First-principles data

Task: estimate the DFT-r2SCAN result for Co2NiGaN in P4/mmm.
Answer: energy above hull 189 meV/atom, cohesive energy 4.43 eV/atom, states at Fermi level 0.42 per eV per atom, unenhanced Sommerfeld coefficient 4.90 mJ/(mol K²) and density 8.32 g/cm³

Task: estimate the DFT-r2SCAN result for rhombohedral CaCu9Ag2 in R-3m.
Answer: energy above hull 37 meV/atom, cohesive energy 3.61 eV/atom, states at Fermi level 0.31 per eV per atom, unenhanced Sommerfeld coefficient 8.9 mJ/(mol K²) and density 8.18 g/cm³

Q: What does DFT-r2SCAN give for monoclinic Mg8In2Bi in C2/m?
A: The energy above hull is 69 meV/atom, the cohesive energy is 1.97 eV/atom, the states at Fermi level is 0.42 per eV per atom, the unenhanced Sommerfeld coefficient is 10.8 mJ/(mol K²), the density is 4.12 g/cm³ and the formation energy with spin-orbit coupling is -0.078 eV/atom.

Q: What does DFT-r2SCAN give for tetragonal MgFeIr4Ga2 in P4/mmm?
A: The energy above hull is 0.0 meV/atom, the cohesive energy is 5.53 eV/atom, the states at Fermi level is 0.16 per eV per atom, the unenhanced Sommerfeld coefficient is 3.04 mJ/(mol K²), the density is 14.84 g/cm³ and the formation energy with spin-orbit coupling is -0.439 eV/atom.

Task: estimate the DFT-r2SCAN result for Ti2Ta4Ga3C3 in C2/c.
Answer: energy above hull 0.0 meV/atom, cohesive energy 6.76 eV/atom, states at Fermi level 0.29 per eV per atom, unenhanced Sommerfeld coefficient 8.2 mJ/(mol K²), density 10.58 g/cm³ and formation energy with spin-orbit coupling -0.713 eV/atom

Task: estimate the DFT-r2SCAN result for cubic CaScRh4 in F-43m.
Answer: energy above hull 40 meV/atom, cohesive energy 5.22 eV/atom, states at Fermi level 0.64 per eV per atom, unenhanced Sommerfeld coefficient 9.12 mJ/(mol K²) and density 8.17 g/cm³

Q: What does DFT-r2SCAN give for tetragonal RhPd3Cu12 in P4/mmm?
A: The energy above hull is 15 meV/atom, the cohesive energy is 4.09 eV/atom, the states at Fermi level is 0.49 per eV per atom, the unenhanced Sommerfeld coefficient is 18.6 mJ/(mol K²) and the density is 9.98 g/cm³.

Task: estimate the DFT-r2SCAN result for tetragonal RhCuAl2 in P4/mmm.
Answer: energy above hull 63 meV/atom, cohesive energy 4.82 eV/atom, states at Fermi level 0.33 per eV per atom, unenhanced Sommerfeld coefficient 3.12 mJ/(mol K²) and density 6.98 g/cm³

Q: What does DFT-r2SCAN give for tetragonal Sc3MnRu2 in P4/mmm?
A: The energy above hull is 0.0 meV/atom, the cohesive energy is 5.12 eV/atom, the states at Fermi level is 0.43 per eV per atom, the unenhanced Sommerfeld coefficient is 6.06 mJ/(mol K²) and the density is 6.23 g/cm³.

Q: What does DFT-r2SCAN give for tetragonal NbRh2Pt in P4/mmm?
A: The energy above hull is 0.0 meV/atom, the cohesive energy is 6.40 eV/atom, the states at Fermi level is 0.72 per eV per atom, the unenhanced Sommerfeld coefficient is 6.76 mJ/(mol K²), the density is 13.84 g/cm³ and the formation energy with spin-orbit coupling is -0.647 eV/atom.

Task: estimate the DFT-r2SCAN result for triclinic Ni5Cu2Zn2 in P-1.
Answer: energy above hull 65 meV/atom, cohesive energy 3.83 eV/atom, states at Fermi level 0.87 per eV per atom, unenhanced Sommerfeld coefficient 18.54 mJ/(mol K²) and density 9.12 g/cm³

Task: estimate the DFT-r2SCAN result for orthorhombic CaMgAuIn in Cmc21.
Answer: energy above hull 4 meV/atom, cohesive energy 3.04 eV/atom, states at Fermi level 0.41 per eV per atom, unenhanced Sommerfeld coefficient 3.84 mJ/(mol K²), density 6.67 g/cm³ and formation energy with spin-orbit coupling -0.653 eV/atom